DFT results

crystal; space group; method; result
MgNb2Rh2; P4/mbm; DFT-r2SCAN; "4d-projected electron count per Nb site in the occupied bands 4.3; occupied Nb 4d band centre relative to E_F -2.48 eV; 4d-projected electron count per Rh site in the occupied bands 8.2; occupied Rh 4d band centre relative to E_F -3.25 eV"
corundum-type Mg4Ta2O9; P-3c1; r2SCAN, of the electrons alone, at long wavelengths; "double refraction 0.020; refractive index n 1.895"